[r2SCAN+U] orthorhombic Co1 O3 Sr1 in Cmc2_1, no. 36: shear modulus = 79.6 GPa, Young's modulus = 198 GPa, Poisson ratio = 0.24, density = 5.66 g/cm³, hydrostatic bulk modulus = 128 GPa, universal anisotropy index = 0.04; vs measured: Co1 O3 Sr1 (perovskite, Pm-3m): density = 5.605 g/cm³ (from unit-cell volume)
[r2SCAN meta-GGA] rhombohedral Al1 B2 In1 O6 in R-3, no. 148: shear modulus = 107 GPa, Young's modulus = 272 GPa, Poisson ratio = 0.27, density = 4.72 g/cm³, hydrostatic bulk modulus = 192 GPa, universal anisotropy index = 0.66
[r2SCAN meta-GGA] hexagonal Hf5 Mg1 in P-62m, no. 189: shear modulus = 59.4 GPa, Young's modulus = 148 GPa, Poisson ratio = 0.25, density = 11.5 g/cm³, hydrostatic bulk modulus = 98.3 GPa, universal anisotropy index = 0.01
[r2SCAN meta-GGA] Zr3Se4 in Cmmm: shear modulus = 42 GPa, Young's modulus = 108 GPa
[r2SCAN meta-GGA] tetragonal As1 Mg2 Pt8 in P4/mmm, no. 123: shear modulus = 77.0 GPa, Young's modulus = 205 GPa, Poisson ratio = 0.33, density = 16.3 g/cm³, hydrostatic bulk modulus = 202 GPa, universal anisotropy index = 0.36
[r2SCAN meta-GGA] tetragonal Hf5 N4 in I4/m, no. 87: shear modulus = 130 GPa, Young's modulus = 330 GPa, Poisson ratio = 0.27, density = 13.6 g/cm³, hydrostatic bulk modulus = 241 GPa, universal anisotropy index = 0.09
[r2SCAN meta-GGA] tetragonal Ag1 Cr2 O8 Sc1 in I-4m2, no. 119: shear modulus = 31.8 GPa, Young's modulus = 87.1 GPa, Poisson ratio = 0.37, density = 4.32 g/cm³, hydrostatic bulk modulus = 109 GPa, universal anisotropy index = 2.0
[r2SCAN+U] triclinic K2Ni(H2P2O7)2·2H2O in P-1, no. 2: shear modulus = 14.2 GPa, Young's modulus = 35.9 GPa, Poisson ratio = 0.27, density = 2.47 g/cm³, hydrostatic bulk modulus = 24.5 GPa, universal anisotropy index = 1.9
[r2SCAN meta-GGA] tetragonal Rh3 V1 Zn2 in P4/mmm, no. 123: shear modulus = 83.8 GPa, Young's modulus = 222 GPa, Poisson ratio = 0.32, density = 10.1 g/cm³, hydrostatic bulk modulus = 210 GPa, universal anisotropy index = 0.57
[r2SCAN meta-GGA] monoclinic Ag5 La1 S4 in C2/m, no. 12: shear modulus = 13.0 GPa, Young's modulus = 36.3 GPa, Poisson ratio = 0.40, density = 6.03 g/cm³, hydrostatic bulk modulus = 53.6 GPa, universal anisotropy index = 3.8
[r2SCAN meta-GGA] D8m V5Si3: shear modulus = 130 GPa, Young's modulus = 323 GPa; vs measured: shear modulus = 101 GPa, Young's modulus = 257 GPa (D8m)
[r2SCAN+rVV10] tetragonal InTe: shear modulus = 15 GPa, Young's modulus = 38 GPa
[r2SCAN meta-GGA] monoclinic Al1 Mo8 V2 in C2/m, no. 12: shear modulus = 94.2 GPa, Young's modulus = 250 GPa, Poisson ratio = 0.33, density = 8.99 g/cm³, hydrostatic bulk modulus = 239 GPa, universal anisotropy index = 0.08
[r2SCAN meta-GGA] orthorhombic Ir3 Pt3 Zr2 in Pmmm, no. 47: shear modulus = 148 GPa, Young's modulus = 374 GPa
[r2SCAN meta-GGA] tetragonal Ir1 Mn1 Zn2 in I4/mmm, no. 139: shear modulus = 63.8 GPa, Young's modulus = 169 GPa, Poisson ratio = 0.33, density = 11.4 g/cm³, hydrostatic bulk modulus = 161 GPa, universal anisotropy index = 1.9
[r2SCAN meta-GGA] Ni3In in P63/mmc: shear modulus = 65 GPa, Young's modulus = 172 GPa
[r2SCAN meta-GGA] rhombohedral Al2 Ba1 Ir1 in R-3m, no. 166: shear modulus = 34.1 GPa, Young's modulus = 87.9 GPa, Poisson ratio = 0.29, density = 6.50 g/cm³, hydrostatic bulk modulus = 66.8 GPa, universal anisotropy index = 3.9
[r2SCAN meta-GGA] Mg2Cu3Al in P63/mmc: shear modulus = 61.2 GPa, Young's modulus = 152 GPa, Poisson ratio = 0.24, density = 5.05 g/cm³, hydrostatic bulk modulus = 98.9 GPa, universal anisotropy index = 0.07
[r2SCAN meta-GGA] Sr2CaZn9 in R-3m: shear modulus = 22.6 GPa, Young's modulus = 59.4 GPa, Poisson ratio = 0.32, density = 5.66 g/cm³, hydrostatic bulk modulus = 53.5 GPa, universal anisotropy index = 0.28
[r2SCAN meta-GGA] monoclinic Mg3 Pd2 Zn4 in C2/m, no. 12: shear modulus = 39.6 GPa, Young's modulus = 102 GPa, Poisson ratio = 0.29, density = 6.24 g/cm³, hydrostatic bulk modulus = 78.3 GPa, universal anisotropy index = 0.41
[r2SCAN meta-GGA] orthorhombic Ir5 Mo2 Pt1 in Amm2, no. 38: shear modulus = 172 GPa, Young's modulus = 445 GPa, Poisson ratio = 0.29, density = 19.3 g/cm³, hydrostatic bulk modulus = 351 GPa, universal anisotropy index = 0.13
[DFT (PBEsol)] monoclinic Mo7 N12 Ti1 in Cm, no. 8: shear modulus = 146 GPa, Young's modulus = 363 GPa
[r2SCAN meta-GGA] tetragonal Co4 Pt1 in I4/m, no. 87: shear modulus = 84.3 GPa, Young's modulus = 223 GPa, Poisson ratio = 0.32, density = 12 g/cm³, hydrostatic bulk modulus = 205 GPa, universal anisotropy index = 1.3
[r2SCAN meta-GGA] tetragonal Al1 Fe13 in P4/mmm, no. 123: shear modulus = 62 GPa, Young's modulus = 167 GPa
[r2SCAN+rVV10] hexagonal Cs1 Gd1 S2 in P6_3/mmc, no. 194: shear modulus = 26.9 GPa, Young's modulus = 67.6 GPa, Poisson ratio = 0.25, density = 5.03 g/cm³, hydrostatic bulk modulus = 45.9 GPa, universal anisotropy index = 0.03
[r2SCAN meta-GGA] orthorhombic P1 S4 Sc5 in Immm, no. 71: shear modulus = 63.1 GPa, Young's modulus = 158 GPa, Poisson ratio = 0.25, density = 3.56 g/cm³, hydrostatic bulk modulus = 105 GPa, universal anisotropy index = 0.95
[r2SCAN meta-GGA] orthorhombic B2 W1 in Pnma, no. 62: shear modulus = 217.2 GPa, Young's modulus = 521 GPa
[r2SCAN meta-GGA] Ca2Cu2Al in Immm: shear modulus = 28.7 GPa, Young's modulus = 72.9 GPa, Poisson ratio = 0.27, density = 3.70 g/cm³, hydrostatic bulk modulus = 52.4 GPa, universal anisotropy index = 0.72
[r2SCAN meta-GGA] tetragonal In2 Sn1 in I4/mmm, no. 139: shear modulus = 4.7 GPa, Young's modulus = 13.5 GPa, Poisson ratio = 0.45, density = 7.20 g/cm³, hydrostatic bulk modulus = 42.5 GPa, universal anisotropy index = 5.2
[r2SCAN meta-GGA] BaSr3In4 in P4/mmm: shear modulus = 19.3 GPa, Young's modulus = 47.4 GPa, Poisson ratio = 0.23, density = 5.13 g/cm³, hydrostatic bulk modulus = 29.3 GPa, universal anisotropy index = 1.1
[r2SCAN meta-GGA] rhombohedral Ir1 Li6 O6 Tl1 in R-3m, no. 166: shear modulus = 54.2 GPa, Young's modulus = 138 GPa, Poisson ratio = 0.28, density = 6.36 g/cm³, hydrostatic bulk modulus = 103 GPa, universal anisotropy index = 0.32
[r2SCAN meta-GGA] trigonal Ir2 Pt1 in P-3m1, no. 164: shear modulus = 164 GPa, Young's modulus = 423 GPa